Calculated properties

When SiC [Cm] is calculated with DFT (PBEsol), the unit cell volume is 174.3 Å³, the number of formula units Z is 8 and the volume per atom is 10.89 Å³. When Pd3NiTi2ZrAs4 [#6] is calculated with DFT (r2SCAN), the unit cell volume (Z = 1) is 185.0 Å³. When DyCd3 [#139] is calculated with SevenNet-l3i5 (machine-learned potential) (remark: doubtful), the unit cell volume is 186.3 Å³ and the number of atoms in the cell is 8. We ran hybrid DFT (HSE06) on CuLa2Ba [#99] and found that its unit cell volume (Z = 1) is 144.1 Å³. When CuP4 [#14] is calculated with DFT (PBEsol), the unit cell volume is 160.9 Å³, the number of formula units Z is 2 and the volume per atom is 16.09 Å³. We ran DFT (LDA) on HfTi2Ir9 [P-3m1] and found that its unit cell volume is 169.3 Å³, its number of formula units Z is 1 and its volume per atom is 14.11 Å³. We ran hybrid DFT (HSE06) on KFr2AsH2F4 [#139] and found that its unit cell volume is 412.0 Å³ and its number of formula units Z is 2. We ran r²SCAN+rVV10 on Mn2Cs3GeCl9 [#164] and found that its unit cell volume (Z = 1) is 404.7 Å³. When NiRu2 [#15] is calculated with r²SCAN+rVV10, the unit cell volume (Z = 4) is 149.2 Å³. When AlTlRh4Sc2 [#123] is calculated with PET-OMAD-S (machine-learned potential), the unit cell volume is 124.1 Å³ and the number of atoms in the cell is 8. When Ir3Y2LaMg3 [#38] is calculated with DFT (PBEsol), the unit cell volume is 370.5 Å³ and the number of atoms in the cell is 18. We ran DFT (r2SCAN) on NiMgSi2 [#20] and found that its unit cell volume (Z = 4) is 232.0 Å³. We ran DFT (r2SCAN) on Zn2Ru5B4 [#55] and found that its unit cell volume (22 atoms) is 240.7 Å³. When CuAg4Ba2Ge3 [#115] is calculated with SCAN, the unit cell volume is 222.4 Å³, the number of atoms in the cell is 10 and the volume per atom is 22.24 Å³. We ran HISS on InHCl [#139] and found that its unit cell volume is 349.4 Å³, its number of atoms in the cell is 12 and its volume per atom is 29.11 Å³. When AgNaS [#194] is calculated with PET-OMAD-S (machine-learned potential), the unit cell volume is 120.1 Å³ and the number of atoms in the cell is 6. When AlW2N3 [#71] is calculated with DFT (PBEsol), the unit cell volume is 113.1 Å³ and the number of atoms in the cell is 12. We ran DFT (PBE) on aluminum diboride (AlB2) [#160] and found that its unit cell volume (hexagonal axes) is 84.78 Å³, its number of atoms in the cell is 9 and its volume per atom is 9.420 Å³. When nickel gallium sulfide (NiGa2S4) [#5] is calculated with DFT (r2SCAN), the unit cell volume is 286.9 Å³, the number of atoms in the cell is 14 and the volume per atom is 20.49 Å³. We ran hybrid DFT (HSE06) on alpha-molybdenum disilicide [#139] and found that its unit cell volume is 79.26 Å³ and its number of formula units Z is 2. We ran DFT (PBEsol) on Cd5HgS3TeSe2 [Cm] and found that its unit cell volume (Z = 2) is 660.2 Å³ and its volume per atom is 27.51 Å³. We ran rVV10 on HfTeSe4 [P2/m] and found that its unit cell volume (Z = 1) is 164.8 Å³. We ran DFT (r2SCAN) on LiGeF3 [#160] and found that its unit cell volume (hexagonal axes) is 196.1 Å³, its number of atoms in the cell is 15 and its volume per atom is 13.08 Å³. We ran DFT (r2SCAN) on Sc4Sb3Se [#65] and found that its unit cell volume is 387.2 Å³, its number of atoms in the cell is 16 and its volume per atom is 24.20 Å³. We ran vdW-DF on NiPtMo2 [#47] and found that its unit cell volume is 59.63 Å³ and its number of formula units Z is 1. When MnAgSi [#129] is calculated with rVV10, the unit cell volume is 92.08 Å³ and the number of atoms in the cell is 6. We ran MACE-MPA-0 (machine-learned potential) on ordered InP0.2As0.2Sb0.6 [#160] and found that its unit cell volume (hexagonal axes) is 984.2 Å³ and its number of atoms in the cell is 30. We ran BEEF-vdW on ordered Al0.5Ga0.5P0.25As0.75 [#216] and found that its unit cell volume (64 atoms) is 1479 Å³. When HfInNaF6 [#149] is calculated with PET-MAD-S 1.6 (machine-learned potential), the unit cell volume (9 atoms) is 165.0 Å³. When ZrRuSi [Pnma] is calculated with DFT (r2SCAN), the unit cell volume (12 atoms) is 193.5 Å³ and the volume per atom is 16.12 Å³. We ran DFT (PBEsol) on gallium phosphide (GaP) [#36] and found that its unit cell volume (8 atoms) is 160.5 Å³ and its volume per atom is 20.07 Å³. When Th3Cu11 [Immm] is calculated with r²SCAN+rVV10, the unit cell volume is 450.2 Å³, the number of formula units Z is 2 and the volume per atom is 16.08 Å³.